DFT results

In6Ga2BAl3Sb12 [P1, #1] by PBEsol → average distance d_avg from B to the 4 nearest atoms 2.369 Å